Calculated properties

Compound  Space group  Functional  Directional harmonic mean hole mass ⟨1/m_h*⟩⁻¹ [mₑ]
C₁₀H₅ClF₂As₂OS  P1̄, #2  LDA  2.992